Simulation summary

r2SCAN+rVV10 with independent particles and HSE06's gap, at 589 nm predicts that Lu6CsSbS11 (Pm, monoclinic) (gap: HSE06, wavelength: 589, thickness: 500) has a refractive index at 589 nm, if that lies below the direct gap of 2.73 and a birefringence at 589 nm, if that lies below the direct gap of 0.078.

r2SCAN+U predicts that Mn2OCl2 (Fdd2, orthorhombic) has a formation energy of -1.7 eV/atom.